DFT results

## B3 zinc oxide
WC results
unit-cell volume (8 atoms): 94.11 Å³
volume per atom: 11.76 Å³

## Al2Ni7Y3 in R-3m
r2SCAN meta-GGA results
volume of the conventional unit cell (hexagonal axes): 535.7 Å³
number of atoms in the cell: 36
volume per atom: 14.88 Å³